{"compound": "Pu4PCl5", "space_group": "C2/m", "method": "r²SCAN+rVV10", "net magnetization [Bohr magnetons per atom]": 0.00}
{"compound": "tetragonal Ba₃VSe₅", "space_group": "#140", "method": "r2SCAN", "net magnetization [Bohr magnetons per atom]": 0.11}
{"compound": "V2PdPt", "space_group": "P4/mmm", "method": "r2SCAN", "net magnetization [Bohr magnetons per atom]": 0.00}
{"compound": "L12 CoNi₃", "space_group": "#221", "method": "r2SCAN", "net magnetization [Bohr magnetons per atom]": 1.02, "expt.": "CoNi3 (Fm-3m): saturation moment per atom = 0.9 μB (extrapolated to 0 K and infinite field, magnetic induction)"}
{"compound": "orthorhombic MnFe₂PdNi₂", "space_group": "#47", "method": "r2SCAN", "net magnetization [Bohr magnetons per atom]": 0.00}
{"compound": "monoclinic Na₄EuGe₂S₆", "space_group": "#5", "method": "r2SCAN", "net magnetization [Bohr magnetons per atom]": 0.54}
{"compound": "orthorhombic Zr₃FeIr₂", "space_group": "#65", "method": "r2SCAN", "net magnetization [Bohr magnetons per atom]": 0.23}
{"compound": "Cs2PbCuF6", "space_group": "Fm-3m", "method": "r2SCAN", "net magnetization [Bohr magnetons per atom]": 0.00}
{"compound": "TiAlC2", "space_group": "P3m1", "system": "on the lattice of WAlC2", "method": "optB88-vdW", "net magnetization [Bohr magnetons per atom]": 0.00}
{"compound": "tetragonal Mn₄Co₅Zn", "space_group": "#123", "method": "r2SCAN", "net magnetization [Bohr magnetons per atom]": 0.00}
{"compound": "orthorhombic V₄CP₂", "space_group": "#55", "method": "r2SCAN", "net magnetization [Bohr magnetons per atom]": 0.00}
{"compound": "tetragonal CoPt₆Zn", "space_group": "#123", "method": "r2SCAN", "net magnetization [Bohr magnetons per atom]": 0.38}